First-principles data

Formula	Space group	System	lab value	Theory	Result
LaN2	No. 136	-	-	PBE	ρ_calc 5.88 g/cm^3; signed distance to the hull of all other phases (positive above) -13 meV per atom; atomisation energy per atom 5.80 eV atom⁻¹; electronic DOS g(E_F) 0.50 per eV per atom
Ti2Mn3Sr2O10	No. 44	-	-	r2SCAN	ρ_calc 5.07 g/cm^3; signed distance to the hull of all other phases (positive above) 80 meV per atom; atomisation energy per atom 5.81 eV atom⁻¹; electronic DOS g(E_F) 0.10 per eV per atom
thallium formate	No. 15	-	-	r2SCAN	ρ_calc 4.87 g/cm^3; signed distance to the hull of all other phases (positive above) 134 meV per atom; atomisation energy per atom 4.46 eV atom⁻¹
CaY2Te3	P63/mmc	-	-	r2SCAN+rVV10	ρ_calc 5.56 g/cm^3; signed distance to the hull of all other phases (positive above) 25 meV per atom; atomisation energy per atom 4.74 eV atom⁻¹; electronic DOS g(E_F) 0.31 per eV per atom
PtScSi	No. 62	-	-	r2SCAN	ρ_calc 8.96 g/cm^3; signed distance to the hull of all other phases (positive above) -56 meV per atom; atomisation energy per atom 6.06 eV atom⁻¹; electronic DOS g(E_F) 0.37 per eV per atom
AlLi2TeI3	No. 8	-	-	r2SCAN+rVV10	ρ_calc 3.84 g/cm^3; atomisation energy per atom 2.99 eV atom⁻¹
UYBa2O6	No. 225	-	-	r2SCAN	ρ_calc 6.93 g/cm^3; signed distance to the hull of all other phases (positive above) 23 meV per atom; atomisation energy per atom 6.62 eV atom⁻¹
zircon-type lutetium orthovanadate	No. 141	-	density 6.23 g/cm³ (zircon type)	r2SCAN+rVV10	ρ_calc 6.35 g/cm^3; signed distance to the hull of all other phases (positive above) -200 meV per atom; atomisation energy per atom 6.78 eV atom⁻¹
Os2ScO6	No. 11	-	-	r2SCAN	ρ_calc 8.96 g/cm^3; signed distance to the hull of all other phases (positive above) 54 meV per atom; atomisation energy per atom 5.94 eV atom⁻¹; electronic DOS g(E_F) 0.38 per eV per atom
Sc3CoAl3Ge2	P-62m	-	-	r2SCAN	ρ_calc 4.62 g/cm^3; signed distance to the hull of all other phases (positive above) -44 meV per atom; atomisation energy per atom 4.69 eV atom⁻¹; electronic DOS g(E_F) 0.29 per eV per atom
AuCsS3	No. 11	-	-	r2SCAN+rVV10	ρ_calc 4.98 g/cm^3; signed distance to the hull of all other phases (positive above) 28 meV per atom; atomisation energy per atom 3.31 eV atom⁻¹
TiFe3Ba4O12	No. 8	-	-	r2SCANh	ρ_calc 6.31 g/cm^3
lutetium oxyhydroxide	No. 11	-	-	r2SCAN+D4	ρ_calc 8.42 g/cm^3; signed distance to the hull of all other phases (positive above) -24 meV per atom
ordered In0.5Al0.5F2	No. 40	-	-	PBE	ρ_calc 2.20 g/cm^3; signed distance to the hull of all other phases (positive above) 60 meV per atom; atomisation energy per atom 4.58 eV atom⁻¹
Ag3NiF6	P4/mmm	-	-	r2SCAN+U	ρ_calc 5.82 g/cm^3; signed distance to the hull of all other phases (positive above) 88 meV per atom
OsTi5Sb	No. 160	-	-	r2SCAN	ρ_calc 7.83 g/cm^3; signed distance to the hull of all other phases (positive above) 177 meV per atom; atomisation energy per atom 5.19 eV atom⁻¹; electronic DOS g(E_F) 0.47 per eV per atom
PrLiO2	No. 123	-	-	r2SCAN	ρ_calc 5.96 g/cm^3; signed distance to the hull of all other phases (positive above) 146 meV per atom
Fe2HF7	No. 109	-	-	r2SCAN+U	ρ_calc 2.94 g/cm^3; signed distance to the hull of all other phases (positive above) 49 meV per atom
Sr2LuNbO6	P21/c	-	-	r2SCAN	ρ_calc 6.50 g/cm^3; signed distance to the hull of all other phases (positive above) -47 meV per atom; atomisation energy per atom 6.54 eV atom⁻¹
IrMg2	No. 139	-	-	r2SCAN	ρ_calc 8.08 g/cm^3; atomisation energy per atom 3.87 eV atom⁻¹; electronic DOS g(E_F) 0.28 per eV per atom
dinickel silicide	No. 189	no spin	Ni2Si (orthorhombic, Pnma): density 7.23 g/cm³	r2SCAN	ρ_calc 7.51 g/cm^3; atomisation energy per atom 5.18 eV atom⁻¹; electronic DOS g(E_F) 0.30 per eV per atom
RhNiF6	No. 148	-	-	r2SCAN+U	ρ_calc 4.82 g/cm^3; signed distance to the hull of all other phases (positive above) -41 meV per atom
S4P2F12	No. 2	-	-	r2SCAN+D4	ρ_calc 2.76 g/cm^3; signed distance to the hull of all other phases (positive above) 3 meV per atom
SnCdTl2Se4	No. 121	-	density 7.144 g/cm³ (α, tetragonal, from X-ray lattice parameters)	r2SCAN+rVV10	ρ_calc 7.12 g/cm^3; signed distance to the hull of all other phases (positive above) -20 meV per atom; atomisation energy per atom 3.10 eV atom⁻¹